Simulation summary

Task: estimate the r2SCAN+rVV10 result for CrCl2 [Cmc21].
Answer: unit cell volume (Z = 4) 269.2 Å³

Q: What does DFT-LDA give for alpha-quartz germanium dioxide?
A: The cell volume is 116.2 Å³, the number of formula units Z is 3 and the volume per atom is 12.91 Å³.

Task: estimate the vdW-DF-cx result for Ba3Mo2O7 [I4/mmm].
Answer: cell volume 348.0 Å³, number of atoms in the cell 24 and volume per atom 14.50 Å³

Q: What does vdW-DF3-opt2 give for As₂SeSCl₂ [Pm]?
A: The cell volume V is 142.2 Å³ and the number of atoms in the cell is 6.

Q: What does r2SCAN meta-GGA give for zeta-Ta4C3 [R-3m]?
A: The cell volume (hexagonal axes) is 257.9 Å³, the number of atoms in the cell is 21 and the volume per atom is 12.28 Å³.

Q: What does rigid-ion Morse (force field) give for Al₂Ge₂O₇ [P2₁/c]?
A: The unit-cell volume is 247.6 Å³ and the number of atoms in the cell is 22.

Q: What does r2SCAN+rVV10 give for CaMgPBr [R-3m]?
A: The cell volume V (hexagonal axes, 24 atoms) is 609.6 Å³.

Q: What does PET-OMAD-S (machine-learned potential) give for CaNi₂P₂ [I4/mmm]?
A: The unit cell volume is 138.3 Å³ and the number of formula units Z is 2.

Task: estimate the r2SCAN meta-GGA result for delafossite-type CuNbN₂.
Answer: conventional cell volume (hexagonal axes, 12 atoms) 148.6 Å³

Task: estimate the r2SCAN+rVV10 result for SrGa₂Cl₈ [I-4].
Answer: conventional cell volume (Z = 2) 582.8 Å³ and volume per atom 26.49 Å³

Q: What does GFN1-xTB (tight binding) give for Ga₂B₆N₅P₃ [P3m1]?
A: The cell volume V is 157.2 Å³ and the number of atoms in the cell is 16.

Task: estimate the r2SCAN meta-GGA result for SiGe3O8 [Cc].
Answer: unit cell volume 612.8 Å³, number of atoms in the cell 48 and volume per atom 12.77 Å³